DFT results

Calculations on Ca3GeN3 in R-3 with DFT-PBEsol yield a formation energy from the elements of -0.9 eV atom⁻¹.
Calculations on LiInF4 in No. 88 with DFT-r2SCAN yield a formation energy from the elements of -3.0 eV atom⁻¹.
With r2SCAN+U, we obtain for Ba2Fe3O6(O2) in No. 5 a formation energy from the elements of -2.0 eV atom⁻¹.
Calculations on Sr5Zn3 in No. 140 with DFT-r2SCAN yield a formation energy from the elements of -0.1 eV atom⁻¹.
With MS1, we obtain for In3Se in No. 166 (remark: doubtful: it includes the strain energy of another functional's geometry) a formation energy from the elements of -0.2 eV atom⁻¹.
Calculations on Zn2NH in No. 166 with RPA@r2SCAN yield a formation energy from the elements of 0.3 eV atom⁻¹.
Calculations on Al3In3P2As3Sb in Pmm2 with SCAN+rVV10 yield a formation energy from the elements of -0.4 eV atom⁻¹.
With DFT-r2SCAN, we obtain for BaCo2SnN2 in No. 14 a formation energy from the elements of -0.3 eV atom⁻¹.
With r2SCAN+rVV10, we obtain for C11H18N4O5SZn in No. 2 a formation energy from the elements of -0.4 eV atom⁻¹.
Calculations on Mg3MoO6 in No. 146 with DFT-r2SCAN yield a formation energy from the elements of -2.6 eV atom⁻¹.
Calculations on Ba3MoOSe4 in No. 2 with DFT-r2SCAN yield a formation energy from the elements of -2.0 eV atom⁻¹.
Calculations on MnTaO4 in C2/m with r2SCAN+U yield a formation energy from the elements of -2.7 eV atom⁻¹.
With r2SCAN+U, we obtain for Ca2MnIrO6 in No. 14 a formation energy from the elements of -2.2 eV atom⁻¹.
Calculations on ScZrTi in P-6m2 with DFT-r2SCAN yield a formation energy from the elements of 0.1 eV atom⁻¹.
With DFT (LDA), we obtain for NbCo2Pt in No. 225 (remark: doubtful) a formation energy from the elements of -0.2 eV atom⁻¹.
With TM, we obtain for RhCo2Pt2Al5 in P4/mmm a formation energy from the elements of -0.8 eV atom⁻¹.
Calculations on Fe8O9(OH)6 in No. 12 with r2SCAN+U+rVV10 yield a formation energy from the elements of -1.5 eV atom⁻¹.
Calculations on Ag2InBS4 in No. 82 with DFT-HSE06 yield a formation energy from the elements of -0.4 eV atom⁻¹.
Calculations on Ti4SiC2 in No. 63 with DFT-r2SCAN yield a formation energy from the elements of -0.9 eV atom⁻¹.
Calculations on Ti2ZnIn in No. 123 with DFT-r2SCAN yield a formation energy from the elements of -0.3 eV atom⁻¹.
Calculations on BaNi2SiO6 in No. 13 with r2SCAN+U yield a formation energy from the elements of -2.1 eV atom⁻¹.
Calculations on CeB12 in No. 225 with DFT-r2SCAN yield a formation energy from the elements of -0.3 eV atom⁻¹.
Calculations on Rb2NaSc3F12 in R-3m with DFT-r2SCAN yield a formation energy from the elements of -3.8 eV atom⁻¹.
Calculations on Zn2GeTe4 in I-4 with r2SCAN+rVV10 yield a formation energy from the elements of -0.3 eV atom⁻¹.
With DFT-r2SCAN, we obtain for Ba3CaSn2O6 in P-3m1 a formation energy from the elements of -2.5 eV atom⁻¹.
With DFT-r2SCAN, we obtain for Zn3MnS4 in No. 156 a formation energy from the elements of -1.0 eV atom⁻¹.
With DFT-r2SCAN, we obtain for MgPd7Te2 in No. 139 a formation energy from the elements of -0.4 eV atom⁻¹.
Calculations on In2Ge2O7 in No. 96 with DFT-PBEsol yield a formation energy from the elements of -1.7 eV atom⁻¹.
With DFT-r2SCAN, we obtain for NiMn3Cr8S16 in No. 160 a formation energy from the elements of -1.1 eV atom⁻¹.
With DFT-r2SCAN, we obtain for Mg6ZnBi in No. 38 a formation energy from the elements of 0.0 eV atom⁻¹.
With DFT-r2SCAN, we obtain for Dy3TaO7 in C2221 a formation energy from the elements of -3.7 eV atom⁻¹.
Calculations on ZrTi2S in No. 63 with DFT-r2SCAN yield a formation energy from the elements of -1.0 eV atom⁻¹.